Task: estimate the r2SCAN result for Ag2AlBO4 in I-4 (at 300 K).
Answer: cubic forces at classical thermal displacements percent of harmonic 15, four phonon percent of heat carrying phonons scattering 29 and tunnelling percent of conductivity 13

Task: estimate the r²SCAN+U result for double perovskite Ba2MnMoO6 in Fm-3m (at 600 K).
Answer: cubic forces at classical thermal displacements percent of harmonic 24, four phonon percent of heat carrying phonons scattering 22 and tunnelling percent of conductivity 27

Q: What does r2SCAN give for Te2O5 in P21 (at 300 K)?
A: The cubic forces at classical thermal displacements percent of harmonic is 13, the four phonon percent of heat carrying phonons scattering is 8 and the tunnelling percent of conductivity is 3.

Q: What does r2SCAN give for MgGeN2 in I-42d (at 300 K)?
A: The cubic forces at classical thermal displacements percent of harmonic is 14, the four phonon percent of heat carrying phonons scattering is 2 and the tunnelling percent of conductivity is 1.

Q: What does r2SCAN give for rhombohedral zirconium(IV) nitride (Zr3N4) in R-3m (temperature: 300 K)?
A: The cubic forces at classical thermal displacements percent of harmonic is 12, the four phonon percent of heat carrying phonons scattering is 19 and the tunnelling percent of conductivity is 12.

Q: What does r2SCAN give for HfH2S in R3m (at 300 K)?
A: The cubic forces at classical thermal displacements percent of harmonic is 14, the four phonon percent of heat carrying phonons scattering is 5 and the tunnelling percent of conductivity is 0.00.

Q: What does r2SCAN give for trigonal magnesium ruthenium oxide (MgRu2O6) in P-31m (temperature: 600 K)?
A: The cubic forces at classical thermal displacements percent of harmonic is 25, the four phonon percent of heat carrying phonons scattering is 9 and the tunnelling percent of conductivity is 18.

Q: What does r2SCAN give for cubic mercury iridium sulfide (HgIr2S4) in Fd-3m (temperature: 600 K)?
A: The cubic forces at classical thermal displacements percent of harmonic is 18, the four phonon percent of heat carrying phonons scattering is 16 and the tunnelling percent of conductivity is 8.

Task: estimate the r2SCAN result for orthorhombic vanadium cobalt arsenide (VCoAs) in Pnma (temperature: 600 K).
Answer: cubic forces at classical thermal displacements percent of harmonic 22, four phonon percent of heat carrying phonons scattering 8 and tunnelling percent of conductivity 3

Q: What does r2SCAN give for swedenborgite NaBe4SbO7 (temperature: 600 K)?
A: The cubic forces at classical thermal displacements percent of harmonic is 18 and the tunnelling percent of conductivity is 12.

Q: What does r2SCAN give for hexagonal yttrium scandate (YScO3) in P6_3cm (temperature: 600 K)?
A: The cubic forces at classical thermal displacements percent of harmonic is 21, the four phonon percent of heat carrying phonons scattering is 7 and the tunnelling percent of conductivity is 16.

Q: What does r2SCAN give for orthorhombic magnesium tungsten nitride (Mg3WN4) in Pmn2_1 (temperature: 600 K)?
A: The cubic forces at classical thermal displacements percent of harmonic is 21, the four phonon percent of heat carrying phonons scattering is 5 and the tunnelling percent of conductivity is 3.

Q: What does r2SCAN give for colquiriite-type LiCaGaF6 (temperature: 300 K)?
A: The cubic forces at classical thermal displacements percent of harmonic is 21, the four phonon percent of heat carrying phonons scattering is 8 and the tunnelling percent of conductivity is 16.

Q: What does r²SCAN+rVV10 give for trigonal ScSiTe3 in P-31m (temperature: 300 K)?
A: The cubic forces at classical thermal displacements percent of harmonic is 18, the four phonon percent of heat carrying phonons scattering is 7 and the tunnelling percent of conductivity is 2.

Q: What does r2SCAN give for itsiite (Ba2CaSi4B2O14) (temperature: 600 K)?
A: The cubic forces at classical thermal displacements percent of harmonic is 18, the four phonon percent of heat carrying phonons scattering is 20 and the tunnelling percent of conductivity is 60.

Task: estimate the r2SCAN result for orthorhombic hafnia (HfO2) in Pca2_1 (temperature: 600 K).
Answer: cubic forces at classical thermal displacements percent of harmonic 17, four phonon percent of heat carrying phonons scattering 6 and tunnelling percent of conductivity 11

Task: estimate the r2SCAN result for rhombohedral calcium platinum oxide (Ca4PtO6) in R-3c (temperature: 600 K).
Answer: cubic forces at classical thermal displacements percent of harmonic 22, four phonon percent of heat carrying phonons scattering 16 and tunnelling percent of conductivity 32

Task: estimate the r²SCAN+rVV10 result for orthorhombic tungsten difluoride dioxide (WO2F2) in Cmcm (temperature: 600 K).
Answer: cubic forces at classical thermal displacements percent of harmonic 20, four phonon percent of heat carrying phonons scattering 24 and tunnelling percent of conductivity 12

Q: What does r2SCAN give for CuZnPdO4 in Imma (at 300 K)?
A: The cubic forces at classical thermal displacements percent of harmonic is 16, the four phonon percent of heat carrying phonons scattering is 5 and the tunnelling percent of conductivity is 1.

Q: What does r2SCAN give for orthorhombic scandium arsenate (ScAsO4) in Cmcm (temperature: 600 K)?
A: The cubic forces at classical thermal displacements percent of harmonic is 21, the four phonon percent of heat carrying phonons scattering is 9 and the tunnelling percent of conductivity is 12.

Task: estimate the r2SCAN result for cubic Mg-Ti-Ir-Al compound MgTiIrAl in F-43m (temperature: 300 K).
Answer: cubic forces at classical thermal displacements percent of harmonic 11, four phonon percent of heat carrying phonons scattering 3 and tunnelling percent of conductivity 3

Task: estimate the r2SCAN result for chalcopyrite beryllium silicon nitride (temperature: 600 K).
Answer: cubic forces at classical thermal displacements percent of harmonic 15, four phonon percent of heat carrying phonons scattering 7 and tunnelling percent of conductivity 1

Q: What does r2SCAN give for YScSe3 in Pnma (at 600 K)?
A: The cubic forces at classical thermal displacements percent of harmonic is 26, the four phonon percent of heat carrying phonons scattering is 23 and the tunnelling percent of conductivity is 37.

Q: What does r²SCAN+rVV10 give for orthorhombic gallium(III) selenide (temperature: 600 K)?
A: The cubic forces at classical thermal displacements percent of harmonic is 25, the four phonon percent of heat carrying phonons scattering is 23 and the tunnelling percent of conductivity is 3.